Simulation summary

Q: What does HSE06 + spin-orbit coupling give for RhAsP (P2₁/c)?
A: The σ/τ (undoped, 600 K) is 0.0047 ×10¹⁸ per Ω m s and the σ/τ (undoped, 900 K) is 0.14 ×10¹⁸ per Ω m s.

Task: estimate the r²SCAN + spin-orbit coupling result for La₂Zn₆Ge₃ (P-62m) (remark: The undoped crystal's own electrons and holes change the coefficient by 10 μV/K or more up to 10²⁰ per cm³ at 300 K, up to 10²⁰ at 600 K and up to 10²¹ at 900 K, and the second set's often at heavier doping and lower temperature too. Those values, of which some even have their sign reversed, hang on the overlap, and on giving electrons and holes the same relaxation time. r2SCAN can close a real gap. HSE06 gives these bands no gap).
Answer: undoped electrical conductivity over relaxation time along the a axis at 300 K 33 ×10¹⁸ per Ω m s, undoped electrical conductivity over relaxation time along the a axis at 600 K 36 ×10¹⁸ per Ω m s, undoped electrical conductivity over relaxation time along the a axis at 900 K 41 ×10¹⁸ per Ω m s, intrinsic electrical conductivity in the c direction divided by the relaxation time at 300 K 51 ×10¹⁸ per Ω m s, intrinsic electrical conductivity in the c direction divided by the relaxation time at 600 K 57 ×10¹⁸ per Ω m s and intrinsic electrical conductivity in the c direction divided by the relaxation time at 900 K 65 ×10¹⁸ per Ω m s

Q: What does r²SCAN + spin-orbit coupling give for Sr₂VN₃ (C2/c)?
A: The σ/τ in the direction of maximum conductivity at zero doping and T = 900 K is 0.00018 ×10¹⁸ per Ω m s, the σ/τ (no doping, second principal direction, T = 900 K) is 4.9e-05 ×10¹⁸ per Ω m s and the undoped electrical conductivity over relaxation time along the third principal axis at 900 K is 2.2e-05 ×10¹⁸ per Ω m s.

Q: What does r²SCAN + spin-orbit coupling give for Sr2SnSe3 (Immm)?
A: The σ/τ (undoped, 900 K) is 0.0034 ×10¹⁸ per Ω m s.

Q: What does r²SCAN + spin-orbit coupling give for ZnGeAsP (Cc)?
A: The σ/τ (undoped, 600 K) is 0.00010 ×10¹⁸ per Ω m s and the σ/τ (undoped, 900 K) is 0.0092 ×10¹⁸ per Ω m s.

Task: estimate the r²SCAN + spin-orbit coupling result for BiCuSe₂ (Pnma) (remark: The undoped crystal's own electrons and holes change the coefficient by 10 μV/K or more up to 10¹⁹ per cm³ at 600 K and up to 10²⁰ at 900 K, and the second set's often at heavier doping and lower temperature too. Those values, of which some even have their sign reversed, hang on the gap, and on giving electrons and holes the same relaxation time. r2SCAN usually makes a gap too narrow).
Answer: σ/τ (undoped, 300 K) 0.0027 ×10¹⁸ per Ω m s, σ/τ (undoped, 600 K) 0.30 ×10¹⁸ per Ω m s and σ/τ (undoped, 900 K) 1.8 ×10¹⁸ per Ω m s

Task: estimate the r²SCAN + spin-orbit coupling result for AsSe2 (C2/m) (remark: The undoped crystal's own electrons and holes change the coefficient by 10 μV/K or more up to 10¹⁹ per cm³ at 900 K, and the second set's often at heavier doping and lower temperature too. Those values hang on the gap, and on giving electrons and holes the same relaxation time. r2SCAN usually makes a gap too narrow. HSE06 gives these bands a gap of 1.06 eV).
Answer: σ/τ (undoped, 600 K) 0.012 ×10¹⁸ per Ω m s and σ/τ (undoped, 900 K) 0.21 ×10¹⁸ per Ω m s

Task: estimate the r²SCAN + spin-orbit coupling result for SrP₂ (P2₁/c) (remark: The undoped crystal's own electrons and holes change the coefficient by 10 μV/K or more up to 10¹⁸ per cm³ at 900 K, and the second set's often at heavier doping and lower temperature too. Those values hang on the gap, and on giving electrons and holes the same relaxation time. r2SCAN usually makes a gap too narrow. HSE06 gives these bands a gap of 1.44 eV).
Answer: σ/τ in the direction of maximum conductivity at zero doping and T = 600 K 0.00035 ×10¹⁸ per Ω m s, σ/τ in the direction of maximum conductivity at zero doping and T = 900 K 0.017 ×10¹⁸ per Ω m s, σ/τ (no doping, second principal direction, T = 600 K) 0.00017 ×10¹⁸ per Ω m s, σ/τ (no doping, second principal direction, T = 900 K) 0.0090 ×10¹⁸ per Ω m s, undoped electrical conductivity over relaxation time along the third principal axis at 600 K 0.00013 ×10¹⁸ per Ω m s and undoped electrical conductivity over relaxation time along the third principal axis at 900 K 0.0075 ×10¹⁸ per Ω m s

Q: What does r²SCAN + spin-orbit coupling give for BeCdGe₂P₄ (I-4)?
A: The σ/τ (undoped, 600 K) is 3.8e-05 ×10¹⁸ per Ω m s and the σ/τ (undoped, 900 K) is 0.0045 ×10¹⁸ per Ω m s.

Q: What does r²SCAN + spin-orbit coupling give for AgBiZrS4 (Imma) (remark: The undoped crystal's own electrons and holes change the coefficient by 10 μV/K or more up to 10¹⁸ per cm³ at 900 K, and the second set's often at heavier doping and lower temperature too. Those values hang on the gap, and on giving electrons and holes the same relaxation time. r2SCAN usually makes a gap too narrow. HSE06 gives these bands a gap of 1.32 eV)?
A: The σ/τ (undoped, 600 K) is 0.00092 ×10¹⁸ per Ω m s and the σ/τ (undoped, 900 K) is 0.032 ×10¹⁸ per Ω m s.

Q: What does r²SCAN + spin-orbit coupling give for MgCd₂O₃ (Cmc2₁) (remark: The undoped crystal's own electrons and holes change the coefficient by 10 μV/K or more up to 10¹⁸ per cm³ at 900 K, and the second set's often at heavier doping and lower temperature too. Those values hang on the gap, and on giving electrons and holes the same relaxation time. r2SCAN usually makes a gap too narrow. HSE06 gives these bands a gap of 2.27 eV)?
A: The σ/τ (undoped, 900 K) is 0.0045 ×10¹⁸ per Ω m s.

Q: What does HSE06 + spin-orbit coupling give for Ag2CdSnS4 (Pc)?
A: The σ/τ (undoped, 900 K) is 0.00034 ×10¹⁸ per Ω m s.

Task: estimate the HSE06 + spin-orbit coupling result for La₂GeI₂ (P-3m1).
Answer: σ/τ (undoped, 300 K) 7.3e-05 ×10¹⁸ per Ω m s, σ/τ (undoped, 600 K) 0.054 ×10¹⁸ per Ω m s and σ/τ (undoped, 900 K) 0.65 ×10¹⁸ per Ω m s

Q: What does r²SCAN + spin-orbit coupling give for Cu₂ZnGeTe₃S (Cm) (remark: The undoped crystal's own electrons and holes change the coefficient by 10 μV/K or more up to 10¹⁹ per cm³ at 300 K, up to 10²⁰ at 600 K and up to 10²⁰ at 900 K, and the second set's often at heavier doping and lower temperature too. Those values, of which some even have their sign reversed, hang on the overlap, and on giving electrons and holes the same relaxation time. r2SCAN can close a real gap. HSE06 gives these bands a gap of 0.41 eV)?
A: The σ/τ (undoped, 300 K) is 2.0 ×10¹⁸ per Ω m s, the σ/τ (undoped, 600 K) is 3.6 ×10¹⁸ per Ω m s and the σ/τ (undoped, 900 K) is 6.3 ×10¹⁸ per Ω m s.

Task: estimate the r²SCAN + spin-orbit coupling result for LiSmCu₂P₂ (P-3m1) (remark: The undoped crystal's own electrons and holes change the coefficient by 10 μV/K or more up to 10²¹ per cm³ at 300 K, up to 10²¹ at 600 K and up to 10²¹ at 900 K, and the second set's often at heavier doping and lower temperature too. Those values, of which some even have their sign reversed, hang on the overlap, and on giving electrons and holes the same relaxation time. r2SCAN can close a real gap. In the DFT code and without spin-orbit coupling, HSE06 gives these bands no gap).
Answer: undoped electrical conductivity over relaxation time along the a axis at 300 K 75 ×10¹⁸ per Ω m s, undoped electrical conductivity over relaxation time along the a axis at 600 K 77 ×10¹⁸ per Ω m s, undoped electrical conductivity over relaxation time along the a axis at 900 K 82 ×10¹⁸ per Ω m s, intrinsic electrical conductivity in the c direction divided by the relaxation time at 300 K 100 ×10¹⁸ per Ω m s, intrinsic electrical conductivity in the c direction divided by the relaxation time at 600 K 110 ×10¹⁸ per Ω m s and intrinsic electrical conductivity in the c direction divided by the relaxation time at 900 K 110 ×10¹⁸ per Ω m s

Task: estimate the r²SCAN + spin-orbit coupling result for Tm₂CdGe₂ (P4/mbm) (remark: The undoped crystal's own electrons and holes change the coefficient by 10 μV/K or more up to 10²¹ per cm³ at 300 K, up to 10²¹ at 600 K and up to 10²¹ at 900 K, and the second set's often at heavier doping and lower temperature too. Those values, of which some even have their sign reversed, hang on the overlap, and on giving electrons and holes the same relaxation time. r2SCAN can close a real gap. In the DFT code and without spin-orbit coupling, HSE06 gives these bands no gap).
Answer: σ/τ (undoped, 300 K) 200 ×10¹⁸ per Ω m s, σ/τ (undoped, 600 K) 200 ×10¹⁸ per Ω m s and σ/τ (undoped, 900 K) 200 ×10¹⁸ per Ω m s

Q: What does r²SCAN + spin-orbit coupling give for ScAl₂CON (R-3m) (remark: The undoped crystal's own electrons and holes change the coefficient by 10 μV/K or more up to 10¹⁹ per cm³ at 600 K and up to 10²⁰ at 900 K, and the second set's often at heavier doping and lower temperature too. Those values hang on the gap, and on giving electrons and holes the same relaxation time. r2SCAN usually makes a gap too narrow. HSE06 gives these bands a gap of 1.08 eV)?
A: The σ/τ (undoped, 300 K) is 0.0013 ×10¹⁸ per Ω m s, the σ/τ (undoped, 600 K) is 0.20 ×10¹⁸ per Ω m s and the σ/τ (undoped, 900 K) is 1.3 ×10¹⁸ per Ω m s.

Task: estimate the r²SCAN + spin-orbit coupling result for CaAuAs (P63/mmc) (remark: The undoped crystal's own electrons and holes change the coefficient by 10 μV/K or more up to 10²⁰ per cm³ at 300 K, up to 10²⁰ at 600 K and up to 10²⁰ at 900 K, and the second set's often at heavier doping and lower temperature too. Those values hang on the overlap, and on giving electrons and holes the same relaxation time. r2SCAN can close a real gap).
Answer: σ/τ (undoped, 300 K) 25 ×10¹⁸ per Ω m s, σ/τ (undoped, 600 K) 28 ×10¹⁸ per Ω m s and σ/τ (undoped, 900 K) 32 ×10¹⁸ per Ω m s

Task: estimate the r²SCAN + spin-orbit coupling result for CuInZrS₃ (Cmcm) (remark: The undoped crystal's own electrons and holes change the coefficient by 10 μV/K or more up to 10¹⁸ per cm³ at 600 K and up to 10¹⁹ at 900 K, and the second set's often at heavier doping and lower temperature too. Those values hang on the gap, and on giving electrons and holes the same relaxation time. r2SCAN usually makes a gap too narrow. HSE06 gives these bands a gap of 1.14 eV).
Answer: σ/τ (undoped, 600 K) 0.0098 ×10¹⁸ per Ω m s and σ/τ (undoped, 900 K) 0.17 ×10¹⁸ per Ω m s

Task: estimate the HSE06 + spin-orbit coupling result for PbS (Pnma).
Answer: undoped electrical conductivity over relaxation time along the a axis at 900 K 0.0025 ×10¹⁸ per Ω m s, intrinsic σ/τ along b at 600 K 2.4e-05 ×10¹⁸ per Ω m s, intrinsic σ/τ along b at 900 K 0.0035 ×10¹⁸ per Ω m s, intrinsic electrical conductivity in the c direction divided by the relaxation time at 600 K 2.1e-05 ×10¹⁸ per Ω m s and intrinsic electrical conductivity in the c direction divided by the relaxation time at 900 K 0.0030 ×10¹⁸ per Ω m s

Task: estimate the r²SCAN + spin-orbit coupling result for Ba2AuSb (Fm-3m) (remark: The undoped crystal's own electrons and holes change the coefficient by 10 μV/K or more up to 10¹⁹ per cm³ at 900 K, and the second set's often at heavier doping and lower temperature too. Those values hang on the gap, and on giving electrons and holes the same relaxation time. r2SCAN usually makes a gap too narrow. HSE06 gives these bands a gap of 0.90 eV).
Answer: σ/τ (undoped, 600 K) 0.0069 ×10¹⁸ per Ω m s and σ/τ (undoped, 900 K) 0.18 ×10¹⁸ per Ω m s

Task: estimate the r²SCAN + spin-orbit coupling result for Sr3In5 (Cmcm) (remark: The undoped crystal's own electrons and holes change the coefficient by 10 μV/K or more up to 10²¹ per cm³ at 300 K, up to 10²¹ at 600 K and up to 10²¹ at 900 K, and the second set's often at heavier doping and lower temperature too. Those values hang on the overlap, and on giving electrons and holes the same relaxation time. r2SCAN can close a real gap. HSE06 gives these bands no gap).
Answer: σ/τ (undoped, 300 K) 130 ×10¹⁸ per Ω m s, σ/τ (undoped, 600 K) 120 ×10¹⁸ per Ω m s and σ/τ (undoped, 900 K) 120 ×10¹⁸ per Ω m s

Task: estimate the r²SCAN + spin-orbit coupling result for BaCa₂BiAs (P4mm).
Answer: σ/τ (undoped, 900 K) 0.0016 ×10¹⁸ per Ω m s

Q: What does r²SCAN + spin-orbit coupling give for SrGaAsO (P63mc)?
A: The undoped electrical conductivity over relaxation time along the a axis at 900 K is 0.00027 ×10¹⁸ per Ω m s and the intrinsic electrical conductivity in the c direction divided by the relaxation time at 900 K is 1e-05 ×10¹⁸ per Ω m s.

Task: estimate the r²SCAN + spin-orbit coupling result for YSc₃S₆ (P2₁/m) (remark: The undoped crystal's own electrons and holes change the coefficient by 10 μV/K or more up to 10¹⁸ per cm³ at 900 K, and the second set's often at heavier doping and lower temperature too. Those values hang on the gap, and on giving electrons and holes the same relaxation time. r2SCAN usually makes a gap too narrow. HSE06 gives these bands a gap of 1.55 eV).
Answer: σ/τ (undoped, 600 K) 0.00023 ×10¹⁸ per Ω m s and σ/τ (undoped, 900 K) 0.011 ×10¹⁸ per Ω m s

Task: estimate the r²SCAN + spin-orbit coupling result for Sr3SiO (Pnma) (remark: The undoped crystal's own electrons and holes change the coefficient by 10 μV/K or more up to 10¹⁸ per cm³ at 600 K and up to 10¹⁹ at 900 K, and the second set's often at heavier doping and lower temperature too. Those values hang on the gap, and on giving electrons and holes the same relaxation time. r2SCAN usually makes a gap too narrow. HSE06 gives these bands a gap of 0.71 eV).
Answer: undoped electrical conductivity over relaxation time along the a axis at 300 K 6.1e-05 ×10¹⁸ per Ω m s, undoped electrical conductivity over relaxation time along the a axis at 600 K 0.030 ×10¹⁸ per Ω m s, undoped electrical conductivity over relaxation time along the a axis at 900 K 0.31 ×10¹⁸ per Ω m s, intrinsic σ/τ along b at 300 K 0.00011 ×10¹⁸ per Ω m s, intrinsic σ/τ along b at 600 K 0.040 ×10¹⁸ per Ω m s and intrinsic σ/τ along b at 900 K 0.37 ×10¹⁸ per Ω m s

Task: estimate the r²SCAN + spin-orbit coupling result for TlPt₂Se₃ (P-3m1) (remark: The undoped crystal's own electrons and holes change the coefficient by 10 μV/K or more up to 10¹⁸ per cm³ at 600 K and up to 10¹⁹ at 900 K, and the second set's often at heavier doping and lower temperature too. Those values hang on the gap, and on giving electrons and holes the same relaxation time. r2SCAN usually makes a gap too narrow. HSE06 gives these bands a gap of 0.92 eV).
Answer: undoped electrical conductivity over relaxation time along the a axis at 600 K 0.017 ×10¹⁸ per Ω m s, undoped electrical conductivity over relaxation time along the a axis at 900 K 0.29 ×10¹⁸ per Ω m s, intrinsic electrical conductivity in the c direction divided by the relaxation time at 600 K 0.030 ×10¹⁸ per Ω m s and intrinsic electrical conductivity in the c direction divided by the relaxation time at 900 K 0.48 ×10¹⁸ per Ω m s

Q: What does HSE06 + spin-orbit coupling give for Ca₂Ir₂Si (C2/c)?
A: The σ/τ in the direction of maximum conductivity at zero doping and T = 300 K is 260 ×10¹⁸ per Ω m s, the σ/τ in the direction of maximum conductivity at zero doping and T = 600 K is 260 ×10¹⁸ per Ω m s, the σ/τ in the direction of maximum conductivity at zero doping and T = 900 K is 250 ×10¹⁸ per Ω m s, the σ/τ (no doping, second principal direction, T = 300 K) is 71 ×10¹⁸ per Ω m s, the σ/τ (no doping, second principal direction, T = 600 K) is 72 ×10¹⁸ per Ω m s and the σ/τ (no doping, second principal direction, T = 900 K) is 74 ×10¹⁸ per Ω m s.

Q: What does HSE06 + spin-orbit coupling give for ordered AlSb₀.₇₅As₀.₂₅ (P-43m)?
A: The σ/τ (undoped, 600 K) is 2.2e-05 ×10¹⁸ per Ω m s and the σ/τ (undoped, 900 K) is 0.0024 ×10¹⁸ per Ω m s.

Q: What does r²SCAN + spin-orbit coupling give for MgPTe3 (C2/m) (remark: The undoped crystal's own electrons and holes change the coefficient by 10 μV/K or more up to 10¹⁸ per cm³ at 900 K, and the second set's often at heavier doping and lower temperature too. Those values hang on the gap, and on giving electrons and holes the same relaxation time. r2SCAN usually makes a gap too narrow. HSE06 gives these bands a gap of 1.44 eV)?
A: The σ/τ (undoped, 600 K) is 0.00036 ×10¹⁸ per Ω m s and the σ/τ (undoped, 900 K) is 0.019 ×10¹⁸ per Ω m s.

Q: What does HSE06 + spin-orbit coupling give for Ag₂S₃ (Fdd2)?
A: The undoped electrical conductivity over relaxation time along the a axis at 900 K is 0.00024 ×10¹⁸ per Ω m s, the intrinsic σ/τ along b at 900 K is 0.00014 ×10¹⁸ per Ω m s and the intrinsic electrical conductivity in the c direction divided by the relaxation time at 900 K is 0.00011 ×10¹⁸ per Ω m s.

Q: What does r²SCAN + spin-orbit coupling give for ordered BaTe₀.₂S₀.₈ (C2/m)?
A: The σ/τ in the direction of maximum conductivity at zero doping and T = 900 K is 7.5e-05 ×10¹⁸ per Ω m s, the σ/τ (no doping, second principal direction, T = 900 K) is 4.7e-05 ×10¹⁸ per Ω m s and the undoped electrical conductivity over relaxation time along the third principal axis at 900 K is 4.5e-05 ×10¹⁸ per Ω m s.